Computed values

According to HSE06 hybrid DFT, B6H9La3O10 (Pm) has a high-frequency dielectric constant of 2.61, a lowest optical phonon frequency ω_opt(Γ) of -118 cm-1 and a highest phonon frequency at Γ with the non-analytical term correction of 3817 cm-1.
According to the Bethe-Salpeter equation (on r2SCAN's bands), Cl6Pb2Ra (P321) has a BSE binding energy of the lowest singlet exciton of 0.414 eV, an energy of the first bright exciton relative to the lowest singlet exciton of 0.000 meV, a total oscillator strength per unit volume of the lowest-energy bright exciton of 0.96 per nm³, a lowest bright exciton oscillator strength for optimally polarised light of 2.9 per nm³ and a singlet–triplet energy gap ΔEST of 305.0 meV.
At the SCAN level, a sheet of C (+1.2% uniaxial strain in its plane, at right angles to a shortest lattice vector) shows an E_strained − E_unstrained of 3.769 meV/atom and a 2D uniaxial stress σ (positive in tension) of 4.229 N/m.
At the DFT (PBEsol) level, cuprite Cu2O (at 10 GPa) shows a min. optical phonon freq. at Γ (imag. as negative) of 53.52 cm-1 and a birefringence n∥ − n⊥ relative to the optic axis of 0.000.